DFT-r2SCAN gives IrGe₄ in P3₁21 (T = 600 K) a 50% thermal conductivity accumulation frequency of 42 cm^-1 and a 90% thermal conductivity accumulation frequency of 82 cm^-1.

DFT-r2SCAN predicts that praseodymium indate in Pnma (T = 600 K) has a 50% thermal conductivity accumulation frequency of 56 cm^-1 and a 90% thermal conductivity accumulation frequency of 301 cm^-1.

DFT-r2SCAN gives CaN in C2/m (T = 600 K) a 50% thermal conductivity accumulation frequency of 94 cm^-1 and a 90% thermal conductivity accumulation frequency of 246 cm^-1.

r2SCAN+rVV10 gives Cs2SnS3 in C2/m (at 300 K) a 50% thermal conductivity accumulation frequency of 24 cm^-1 and a 90% thermal conductivity accumulation frequency of 70 cm^-1.